Q: What does r²SCAN give for Ir₆HfSi₄ (space group P-6m2)?
A: The ΔE_hull is 23 meV/atom, the crystal binding energy relative to isolated atoms is 6.96 eV atom⁻¹, the N(EF) is 0.41 per eV per atom, the unenhanced Sommerfeld coefficient γ is 10.7 mJ/(mol K²), the ρ is 15.18 g/cm3 and the formation enthalpy with spin-orbit coupling is -0.774 eV atom⁻¹.

Q: What does r2SCAN+DMFT at 600 K with a fixed double counting give for Ti4NiBi2 (space group I4/mcm)?
A: The share of the density of states projected onto magnetic ions at the poorer gap edge in dynamical mean-field theory (0 if there is no gap or a wide band sets it) is 0.00 % and the electronic heat capacity coefficient by DMFT is 23.38 mJ/(mol K²).